{"compound": "T2-MgAl2C2", "space_group": "P-3m1", "system": "Be on Al's site", "method": "a hydrogen-like model (on r2SCAN+rVV10's band mass)", "remark": "a hydrogen-like estimate", "acceptor transition level of the dopant relative to the valence-band maximum [eV]": 0.02, "ionization energy of the deepest defect level, measured from the nearer band edge [eV]": 0.02}
{"compound": "BrCdLiTe", "space_group": "Pmn21, #31", "system": "Se at the Br position", "method": "r2SCAN, against HSE06's band edges", "acceptor transition level of the dopant relative to the valence-band maximum [eV]": 0.52, "ionization energy of the deepest defect level, measured from the nearer band edge [eV]": 0.52}
{"compound": "AlBr3Cl4Tl4", "space_group": "P63, #173", "system": "S at the Cl position", "method": "r2SCAN+rVV10, against HSE06's band edges", "acceptor transition level of the dopant relative to the valence-band maximum [eV]": 1.07, "ionization energy of the deepest defect level, measured from the nearer band edge [eV]": 1.07}
{"compound": "Cs2Zn2BeTe4 (cesium zinc beryllium telluride)", "space_group": "Ibam, #72", "system": "Cu at the Zn position", "method": "r2SCAN, against HSE06's band edges", "acceptor transition level of the dopant relative to the valence-band maximum [eV]": 1.03, "ionization energy of the deepest defect level, measured from the nearer band edge [eV]": 1.03}